{"compound": "CdI2-type IrTe2", "method": "optB86b-vdW", "volume of the unit cell (3 atoms) [Å³]": 73.53, "volume per atom [Å³]": 24.51}
{"compound": "tetragonal Ag2Rh3Zn", "space_group": "No. 123", "method": "r2SCAN meta-GGA", "volume of the unit cell (Z = 1) [Å³]": 89.18}
{"compound": "L12 TaIr3", "method": "PET-MAD-S 1.6 (machine-learned potential)", "volume of the unit cell (4 atoms) [Å³]": 59.47}
{"compound": "trigonal NaAgCdSe2", "space_group": "No. 156", "method": "TPSS", "volume of the unit cell (5 atoms) [Å³]": 122.8, "volume per atom [Å³]": 24.56}
{"compound": "SnSSe", "space_group": "R3m", "method": "DFT (PBEsol)", "volume of the unit cell (hexagonal axes, 36 atoms) [Å³]": 890.1}
{"compound": "NaLuPb", "space_group": "P63/mmc", "method": "r2SCAN meta-GGA", "volume of the unit cell (Z = 2) [Å³]": 155.1}
{"compound": "monoclinic CoPtPd2Si4", "space_group": "No. 6", "method": "MACE-MPA-0 (machine-learned potential)", "volume of the unit cell [Å³]": 113.0, "number of formula units Z": 1, "volume per atom [Å³]": 14.13}
{"compound": "tetragonal Si7C", "space_group": "No. 121", "method": "MEAM (force field)", "volume of the unit cell [Å³]": 280.8, "number of atoms in the cell": 16}
{"compound": "rhombohedral MgZn4S5", "space_group": "No. 160", "method": "PET-OMat-S (machine-learned potential)", "volume of the unit cell (hexagonal axes) [Å³]": 623.1, "number of formula units Z": 3}
{"compound": "monoclinic Ca2RhZnO6", "space_group": "No. 12", "method": "r2SCAN meta-GGA", "volume of the unit cell [Å³]": 231.4, "number of atoms in the cell": 20}
{"compound": "orthorhombic MnIrRhSn", "space_group": "No. 47", "method": "MACE-MPA-0 (machine-learned potential)", "remark": "not the ground state", "volume of the unit cell (4 atoms) [Å³]": 62.55, "volume per atom [Å³]": 15.64}
{"compound": "tetragonal BaSiN2", "space_group": "No. 122", "method": "HSE06 hybrid DFT", "volume of the unit cell [Å³]": 228.8, "number of formula units Z": 4}
{"compound": "monoclinic NdSb3Se6", "space_group": "No. 11", "method": "r2SCAN+rVV10", "volume of the unit cell (Z = 2) [Å³]": 567.6, "volume per atom [Å³]": 28.38}
{"compound": "LaNiIr", "space_group": "Imma", "method": "r2SCAN meta-GGA", "volume of the unit cell (12 atoms) [Å³]": 211.2, "volume per atom [Å³]": 17.60}
{"compound": "KAgN2S6", "space_group": "R3m", "method": "rev-vdW-DF2", "remark": "doubtful: it relaxed to a cell whose proportions differ from the given one's by over 8%", "volume of the unit cell (hexagonal axes, 30 atoms) [Å³]": 626.3}
{"compound": "Na4HgP2", "space_group": "R-3m", "method": "r2SCAN+rVV10", "volume of the unit cell (hexagonal axes, 21 atoms) [Å³]": 539.7, "volume per atom [Å³]": 25.70}